When Ni3ErSi2 in P6/mmm is calculated with DFT-HSE06 (remark: doubtful: the run may have ended in a false, metastable or unconverged electronic or spin state), the spin polarization around the Fermi energy is -43.78 % and the maximum site-projected spin moment is 2.510 μB.
When Si on the Ge site in Al4NiGdGe2 in R-3m (1 out of 8) is calculated with DFT-HSE06 (remark: doubtful), the spin polarization around the Fermi energy is 5.38 %.
We ran AM05 on Ca6VO8 in I4/mmm and found that its spin polarization around the Fermi energy is 98.04 % and its maximum site-projected spin moment is 0.930 μB.
We ran TM on PrKS2 in R-3m and found that its spin polarization around the Fermi energy is 100 % and its maximum site-projected spin moment is 1.929 μB.
When In substituting for Si in Ni7Si in Fm-3m (1 in 4) is calculated with rVV10 (remark: doubtful: the average over energy may be far from the value at the Fermi level itself, and can even change the other way), the spin polarization around the Fermi energy is -40.23 %.
When NaRhF6 in R-3 is calculated with DFT-r2SCAN, the spin polarization around the Fermi energy is -100 % and the maximum site-projected spin moment is 1.231 μB.
When Li3Ce2C4O12F in P63/mmc is calculated with DFT-PBEsol, the spin polarization around the Fermi energy is 92.24 % and the maximum site-projected spin moment is 0.914 μB.
When Co4Sc5Si in P4/mmm is calculated with DFT-r2SCAN (remark: doubtful), the spin polarization around the Fermi energy is 21.17 %.